Calculations on MoTiC₂ in R3̄m with r2SCAN meta-GGA yield an imaginary dielectric function ε_2 (interband only) at 0.5 eV of 48, an imaginary dielectric function ε_2 (interband only) at 0.75 eV of 41, an imaginary dielectric function ε_2 (interband only) at 1 eV of 48, an imaginary dielectric function ε_2 (interband only) at 1.25 eV of 29, an imaginary dielectric function ε_2 (interband only) at 1.5 eV of 19 and an imaginary dielectric function ε_2 (interband only) at 2 eV of 14.
Calculations on ScLa₃Ge₂ in Immm with r2SCAN meta-GGA yield an imaginary dielectric function ε_2 (interband only) at 0.5 eV of 38, an imaginary dielectric function ε_2 (interband only) at 0.75 eV of 29, an imaginary dielectric function ε_2 (interband only) at 1 eV of 22, an imaginary dielectric function ε_2 (interband only) at 1.25 eV of 21, an imaginary dielectric function ε_2 (interband only) at 1.5 eV of 21 and an imaginary dielectric function ε_2 (interband only) at 2 eV of 18.
Calculations on GaCuIr in P6̄m2 with r2SCAN meta-GGA yield an imaginary dielectric function ε_2 (interband only) at 0.5 eV of 22, an imaginary dielectric function ε_2 (interband only) at 0.75 eV of 28, an imaginary dielectric function ε_2 (interband only) at 1 eV of 33, an imaginary dielectric function ε_2 (interband only) at 1.25 eV of 33, an imaginary dielectric function ε_2 (interband only) at 1.5 eV of 21 and an imaginary dielectric function ε_2 (interband only) at 2 eV of 12.
Calculations on InAu₃Cu in Pmmn with r2SCAN meta-GGA yield an imaginary dielectric function ε_2 (interband only) at 0.5 eV of 155, an imaginary dielectric function ε_2 (interband only) at 0.75 eV of 69, an imaginary dielectric function ε_2 (interband only) at 1 eV of 36, an imaginary dielectric function ε_2 (interband only) at 1.25 eV of 23, an imaginary dielectric function ε_2 (interband only) at 1.5 eV of 13 and an imaginary dielectric function ε_2 (interband only) at 2 eV of 7.8.
With r2SCAN meta-GGA, we obtain for AlPd₂La in P6₃/mmc an imaginary dielectric function ε_2 (interband only) at 0.5 eV of 83, an imaginary dielectric function ε_2 (interband only) at 0.75 eV of 43, an imaginary dielectric function ε_2 (interband only) at 1 eV of 25, an imaginary dielectric function ε_2 (interband only) at 1.25 eV of 13, an imaginary dielectric function ε_2 (interband only) at 1.5 eV of 9.6 and an imaginary dielectric function ε_2 (interband only) at 2 eV of 9.3.
With r2SCAN meta-GGA, we obtain for Ga₄Rh₅Ca₂ in Fmmm an imaginary dielectric function ε_2 (interband only) at 0.5 eV of 106, an imaginary dielectric function ε_2 (interband only) at 0.75 eV of 52, an imaginary dielectric function ε_2 (interband only) at 1 eV of 38, an imaginary dielectric function ε_2 (interband only) at 1.25 eV of 29, an imaginary dielectric function ε_2 (interband only) at 1.5 eV of 19 and an imaginary dielectric function ε_2 (interband only) at 2 eV of 12.
With r2SCAN meta-GGA, we obtain for Ga₂ZnY₆ in Immm an imaginary dielectric function ε_2 (interband only) at 3 eV of 8.5 and an imaginary dielectric function ε_2 (interband only) at 5 eV of 6.3.
Calculations on Al₄Au₃PdY₂ in P4̄m2 with r2SCAN meta-GGA yield an imaginary dielectric function ε_2 (interband only) at 0.5 eV of 68, an imaginary dielectric function ε_2 (interband only) at 0.75 eV of 40, an imaginary dielectric function ε_2 (interband only) at 1 eV of 29, an imaginary dielectric function ε_2 (interband only) at 1.25 eV of 22, an imaginary dielectric function ε_2 (interband only) at 1.5 eV of 15 and an imaginary dielectric function ε_2 (interband only) at 2 eV of 11.
Calculations on ullmannite-type PdSbTe with r2SCAN meta-GGA yield an imaginary dielectric function ε_2 (interband only) at 3 eV of 17 and an imaginary dielectric function ε_2 (interband only) at 5 eV of 5.5.
Calculations on IrRu₄Ni in Amm2 with r2SCAN meta-GGA yield an imaginary dielectric function ε_2 (interband only) at 3 eV of 30 and an imaginary dielectric function ε_2 (interband only) at 5 eV of 7.9.
With r2SCAN meta-GGA, we obtain for Sc4HfPd5 in P4/mmm an imaginary dielectric function ε_2 (interband only) at 3 eV of 4.2 and an imaginary dielectric function ε_2 (interband only) at 5 eV of 14.
With r2SCAN meta-GGA, we obtain for AuUGe in P6₃/mmc an imaginary dielectric function ε_2 (interband only) at 3 eV of 11 and an imaginary dielectric function ε_2 (interband only) at 5 eV of 9.5.
Calculations on Sc₄CBr₄Cl in C2/m with r2SCAN+rVV10 yield an imaginary dielectric function ε_2 (interband only) at 0.5 eV of 3.3, an imaginary dielectric function ε_2 (interband only) at 0.75 eV of 2.3, an imaginary dielectric function ε_2 (interband only) at 1 eV of 4.6, an imaginary dielectric function ε_2 (interband only) at 1.25 eV of 3.6, an imaginary dielectric function ε_2 (interband only) at 1.5 eV of 4.2 and an imaginary dielectric function ε_2 (interband only) at 2 eV of 6.6.
With r2SCAN meta-GGA, we obtain for Zr4Ti3Co2 in C2/m an imaginary dielectric function ε_2 (interband only) at 3 eV of 19 and an imaginary dielectric function ε_2 (interband only) at 5 eV of 8.1.
Calculations on Zn₆PtRh in Fmmm with r2SCAN meta-GGA yield an imaginary dielectric function ε_2 (interband only) at 0.5 eV of 78, an imaginary dielectric function ε_2 (interband only) at 0.75 eV of 37, an imaginary dielectric function ε_2 (interband only) at 1 eV of 33, an imaginary dielectric function ε_2 (interband only) at 1.25 eV of 33, an imaginary dielectric function ε_2 (interband only) at 1.5 eV of 23 and an imaginary dielectric function ε_2 (interband only) at 2 eV of 13.
With r2SCAN meta-GGA, we obtain for Ga₂Mg₆La in P4/mmm an imaginary dielectric function ε_2 (interband only) at 3 eV of 8.8 and an imaginary dielectric function ε_2 (interband only) at 5 eV of 3.4.
Calculations on Au₅Mg₃ in Cmmm with r2SCAN meta-GGA yield an imaginary dielectric function ε_2 (interband only) at 3 eV of 5.0 and an imaginary dielectric function ε_2 (interband only) at 5 eV of 3.8.
Calculations on CaIrPN in P4/nmm with r2SCAN meta-GGA yield an imaginary dielectric function ε_2 (interband only) at 3 eV of 3.1 and an imaginary dielectric function ε_2 (interband only) at 5 eV of 8.0.
With r2SCAN meta-GGA, we obtain for Au₄Sr₃ in Immm an imaginary dielectric function ε_2 (interband only) at 0.5 eV of 29, an imaginary dielectric function ε_2 (interband only) at 0.75 eV of 15, an imaginary dielectric function ε_2 (interband only) at 1 eV of 12, an imaginary dielectric function ε_2 (interband only) at 1.25 eV of 14, an imaginary dielectric function ε_2 (interband only) at 1.5 eV of 13 and an imaginary dielectric function ε_2 (interband only) at 2 eV of 12.
Calculations on LaAuZn3 in Cmcm with r2SCAN meta-GGA yield an imaginary dielectric function ε_2 (interband only) at 0.5 eV of 82, an imaginary dielectric function ε_2 (interband only) at 0.75 eV of 61, an imaginary dielectric function ε_2 (interband only) at 1 eV of 44, an imaginary dielectric function ε_2 (interband only) at 1.25 eV of 31, an imaginary dielectric function ε_2 (interband only) at 1.5 eV of 23 and an imaginary dielectric function ε_2 (interband only) at 2 eV of 15.
Calculations on ordered Zr₀.₇₅Ti₀.₂₅ in Pmmn with r2SCAN meta-GGA yield an imaginary dielectric function ε_2 (interband only) at 3 eV of 15 and an imaginary dielectric function ε_2 (interband only) at 5 eV of 8.1.
Calculations on rhombohedral Zn₁₇Dy₂ with r2SCAN meta-GGA yield an imaginary dielectric function ε_2 (interband only) at 3 eV of 23 and an imaginary dielectric function ε_2 (interband only) at 5 eV of 5.5.
With r2SCAN meta-GGA, we obtain for PtPdNiTi in I4̄m2 an imaginary dielectric function ε_2 (interband only) at 0.5 eV of 43, an imaginary dielectric function ε_2 (interband only) at 0.75 eV of 29, an imaginary dielectric function ε_2 (interband only) at 1 eV of 25, an imaginary dielectric function ε_2 (interband only) at 1.25 eV of 22, an imaginary dielectric function ε_2 (interband only) at 1.5 eV of 21 and an imaginary dielectric function ε_2 (interband only) at 2 eV of 36.
Calculations on antiperovskite Co3SnC in Pm-3m with r2SCAN meta-GGA yield an imaginary dielectric function ε_2 (interband only) at 0.5 eV of 43, an imaginary dielectric function ε_2 (interband only) at 0.75 eV of 26, an imaginary dielectric function ε_2 (interband only) at 1 eV of 21, an imaginary dielectric function ε_2 (interband only) at 1.25 eV of 17, an imaginary dielectric function ε_2 (interband only) at 1.5 eV of 25 and an imaginary dielectric function ε_2 (interband only) at 2 eV of 11.
With r2SCAN meta-GGA, we obtain for Zr4O in R-3 an imaginary dielectric function ε_2 (interband only) at 0.5 eV of 59, an imaginary dielectric function ε_2 (interband only) at 0.75 eV of 43, an imaginary dielectric function ε_2 (interband only) at 1 eV of 38, an imaginary dielectric function ε_2 (interband only) at 1.25 eV of 35, an imaginary dielectric function ε_2 (interband only) at 1.5 eV of 31 and an imaginary dielectric function ε_2 (interband only) at 2 eV of 24.
With r2SCAN meta-GGA, we obtain for AlZnRh₄Fe₂ in P4/mmm an imaginary dielectric function ε_2 (interband only) at 0.5 eV of 6.7, an imaginary dielectric function ε_2 (interband only) at 0.75 eV of 10, an imaginary dielectric function ε_2 (interband only) at 1 eV of 16, an imaginary dielectric function ε_2 (interband only) at 1.25 eV of 23, an imaginary dielectric function ε_2 (interband only) at 1.5 eV of 35 and an imaginary dielectric function ε_2 (interband only) at 2 eV of 31.
With r2SCAN meta-GGA, we obtain for AlGaPt₂Y in I4̄m2 an imaginary dielectric function ε_2 (interband only) at 0.5 eV of 63, an imaginary dielectric function ε_2 (interband only) at 0.75 eV of 52, an imaginary dielectric function ε_2 (interband only) at 1 eV of 28, an imaginary dielectric function ε_2 (interband only) at 1.25 eV of 27, an imaginary dielectric function ε_2 (interband only) at 1.5 eV of 18 and an imaginary dielectric function ε_2 (interband only) at 2 eV of 8.9.
With r2SCAN meta-GGA, we obtain for PdV₆Ge in Pm3̄ an imaginary dielectric function ε_2 (interband only) at 0.5 eV of 96, an imaginary dielectric function ε_2 (interband only) at 0.75 eV of 58, an imaginary dielectric function ε_2 (interband only) at 1 eV of 49, an imaginary dielectric function ε_2 (interband only) at 1.25 eV of 53, an imaginary dielectric function ε_2 (interband only) at 1.5 eV of 48 and an imaginary dielectric function ε_2 (interband only) at 2 eV of 31.
Calculations on vacancy-ordered double perovskite PdRb₂I₆ with r2SCAN+rVV10 yield an imaginary dielectric function ε_2 (interband only) at 3 eV of 4.1 and an imaginary dielectric function ε_2 (interband only) at 5 eV of 0.02.
With r2SCAN meta-GGA, we obtain for Al₃IrCa₂ in R3̄m an imaginary dielectric function ε_2 (interband only) at 0.5 eV of 75, an imaginary dielectric function ε_2 (interband only) at 0.75 eV of 39, an imaginary dielectric function ε_2 (interband only) at 1 eV of 28, an imaginary dielectric function ε_2 (interband only) at 1.25 eV of 30, an imaginary dielectric function ε_2 (interband only) at 1.5 eV of 22 and an imaginary dielectric function ε_2 (interband only) at 2 eV of 13.
With r2SCAN meta-GGA, we obtain for Pt₄Sr₂LiGe₃ in P4̄m2 an imaginary dielectric function ε_2 (interband only) at 3 eV of 9.4 and an imaginary dielectric function ε_2 (interband only) at 5 eV of 5.3.
With r2SCAN+U, we obtain for RhFe₂Sr₃O₉ in P4/mmm an imaginary dielectric function ε_2 (interband only) at 0.5 eV of 8.6, an imaginary dielectric function ε_2 (interband only) at 0.75 eV of 6.6, an imaginary dielectric function ε_2 (interband only) at 1 eV of 7.9, an imaginary dielectric function ε_2 (interband only) at 1.25 eV of 8.4, an imaginary dielectric function ε_2 (interband only) at 1.5 eV of 5.5 and an imaginary dielectric function ε_2 (interband only) at 2 eV of 7.5.